Simulation summary

Compound  Space group  Functional  Result
tungsten aluminium boride MAB phase  -  PBEsol + spin-orbit coupling  highest phonon energy 96 meV
Co5Ni2Pt  Pmmn  r²SCAN  resistivity times mean free path along worst axis 12.4 ×10⁻¹⁶ Ω m²; spin polarisation of current 73 %